SrNiSeO₆ (P312) was studied in DFT (LDA), where its lowest zone-center optical phonon frequency (negative if imaginary) equals 132.1 cm-1.
Ti3Rh5 (P4/mmm) was studied in r2SCAN+SOC (remark: doubtful: it includes the strain energy of another functional's geometry), where its ΔEf equals -0.69 eV/atom.